Crystal & Space group & System & Method & Remark & Result \\
\hline
PdMnTeO6(0001) slab & P-31c & terminated by half a plane of Mn, with 3 O beneath, from the bulk band edges & DFT-HSE06 & - & E_vac − E_VBM 7.09 eV \\
Mg3Nb2O8 (magnesium niobium oxide) & C2/m & T = 600 K & DFT-r2SCAN & - & median free path of the heat carriers 22 nm; κ-weighted median phonon speed 3.8 km s⁻¹; median lifetime of heat-carrying phonons 5.2 ps \\
ordered CuSiAs1.5P0.5 & C2 & - & DFT-r2SCAN & - & real part of the dielectric constant at a wavelength of 633 nm 0.65; optical dielectric constant (imaginary part, 633 nm) 3.1 \\
Ti5Pt & Cmmm & - & DFT-r2SCAN & - & bulk modulus K 135 GPa \\
intermetallic MoFe3Pt4 & Pmma & - & DFT-r2SCAN & - & DOS at the Fermi level (SOC included) 0.48 per eV per atom \\
intermetallic Ta4Nb3 & R-3m & - & DFT-r2SCAN & - & DOS at the Fermi level (SOC included) 1.26 per eV per atom; cohesive energy per atom with spin-orbit coupling (SOC) 7.01 eV/atom \\
intermetallic TiWCr & I4mm & - & DFT-r2SCAN & - & Ti 3d partial density of states at the Fermi level per eV per Ti atom 0.75; W 5d partial density of states at the Fermi level per eV per W atom 0.60; Cr 3d partial density of states at the Fermi level per eV per Cr atom 1.08 \\
T′-phase CuEu2O4 & - & - & DFT-r2SCAN & - & effective mass of electrons 0.90 m0 \\
melt-quenched amorphous SiO2-P2O5 (molar ratio 96.9:3.1) & - & - & r²SCAN+rVV10 & a learned potential made the glass & mean Born charge of O -1.58 e; mean Born charge of P 3.28 e; mean Born charge of Si 3.21 e \\
CuIn0.5Sc0.5O2 & R-3m & random alloy & DFT-r2SCAN & - & enthalpy of mixing 15.4 meV per atom; symmetric Margules parameter W 0.246 eV per shared site; ρ 5.51 g/cm^3; relative excess volume V^E/V_Vegard 0.3 % \\
intermetallic Y2TiAl3 & R-3m & - & r²SCAN+SOC & - & m_orb(Ti) for M ∥ a -0.008 Bohr magnetons \\
intermetallic TiAuAl & F-43m & - & DFT-r2SCAN & - & E_form -0.51 eV/atom \\